Computed values

DFT-HSE06 gives Ag7 S6 Ta1 [Cm] a computed smallest direct gap of 2.08 eV, a computed electronic band gap E_g with SOC included of 1.65 eV and a computed direct band gap with SOC of 2.07 eV.
DFT-r2SCAN predicts that BAM (MgAlB14) has an rms displacement of Mg along the a axis at 298 K of 0.159 Å, a b-axis RMS displacement of Mg at 298 K of 0.107 Å, a u_rms,∥c(Mg, 298 K) of 0.082 Å, an rms displacement of Al along the a axis at 298 K of 0.061 Å, a b-axis RMS displacement of Al at 298 K of 0.061 Å and a u_rms,∥c(Al, 298 K) of 0.083 Å.